We ran r2SCAN meta-GGA on Mn₂Pd₆B [#123] and found that its largest local moment is 4.31 μ_B, its volume magnetization μ0M is 0.83 T, its unsigned degree of spin polarisation at EF is 32 % and its magnetic energy difference ΔE = E_other − EFM (lowest-energy other order) is 29 meV per magnetic atom.

We ran r2SCAN meta-GGA on Cu₁₆Zn₇CoSn₈S₃₂ [#82] and found that its largest local moment is 2.24 μ_B, its volume magnetization μ0M is 0.00 T and its magnetic energy difference ΔE = E_other − EFM (lowest-energy other order) is -1 meV per magnetic atom.

We ran r²SCAN+U on ZnFeInO₄ [#91] and found that its largest local moment is 3.83 μ_B, its volume magnetization μ0M is 0.00 T and its magnetic energy difference ΔE = E_other − EFM (lowest-energy other order) is -23 meV per magnetic atom.

When Zr₂Os₃Zn [#194] is calculated with r2SCAN meta-GGA, the largest local moment is 0.49 μ_B, the volume magnetization μ0M is 0.18 T, the unsigned degree of spin polarisation at EF is 17 % and the magnetic energy difference ΔE = E_other − EFM (lowest-energy other order) is 5 meV per magnetic atom.

When U₃N₅ [#2] is calculated with r2SCAN meta-GGA (remark: the magnetic order is undecided), the largest local moment is 0.93 μ_B, the volume magnetization μ0M is 0.31 T and the magnetic energy difference ΔE = E_other − EFM (lowest-energy other order) is 0.0 meV per magnetic atom.

We ran r2SCAN meta-GGA on GdInO₂ [#164] (remark: the magnetic order is undecided) and found that its largest local moment is 6.87 μ_B, its volume magnetization μ0M is 0.12 T, its unsigned degree of spin polarisation at EF is 30 % and its magnetic energy difference ΔE = E_other − EFM (lowest-energy other order) is -2 meV per magnetic atom.

When CeCoSi₃ [#107] is calculated with r2SCAN meta-GGA, the largest local moment is 0.65 μ_B, the volume magnetization μ0M is 0.00 T, the unsigned degree of spin polarisation at EF is 0.00 % and the magnetic energy difference ΔE = E_other − EFM (lowest-energy other order) is -9 meV per magnetic atom.

We ran r²SCAN+U on Sr₃Cu₂Tc₃O₁₀ [#2] and found that its largest local moment is 1.54 μ_B, its volume magnetization μ0M is 0.00 T and its magnetic energy difference ΔE = E_other − EFM (lowest-energy other order) is -306 meV per magnetic atom.